1. tetragonal V4SiAs2 (space group I4/mcm): r2SCAN unit cell volume 412.2 Å³, number of formula units Z 4
2. monoclinic HfZrN2 (space group C2/m): PBEsol volume of the conventional unit cell 185.3 Å³, number of formula units Z 4, volume per atom 11.58 Å³